- AlV$_3$O$_6$ (space group R3): DFT-PBE (remark: other calculations of this phase find no net moment) total spin moment 2.0 μB per formula unit
- Tl$_2$GeTe$_4$ (space group Pnma): r²SCAN+rVV10 net moment 0.00 μB per formula unit
- Pt$_4$Ge (space group P4/mbm): DFT-r2SCAN magnetic moment 0.00 μB/formula unit
- Ir$_5$Mn (space group Cmmm): rMS-RPBEl magnetic moment 2.06 μB per formula unit